Computed values

Q: What does hybrid DFT (HSE06) give for SrAgVTe3 (space group P21/m)?
A: The total spin moment is 2.00 μB per formula unit.

Task: estimate the DFT (r2SCAN) result for tetragonal Li2MnTeSe (space group P4_2mc).
Answer: total spin moment 0.00 μB per formula unit

Task: estimate the DFT (r2SCAN) result for orthorhombic Ba2CdAs2 (space group Cmc2_1).
Answer: total spin moment 0.00 μB per formula unit

Task: estimate the DFT (r2SCAN) result for tetragonal CoNiPt2 (space group P4/mmm).
Answer: total spin moment 3.73 μB per formula unit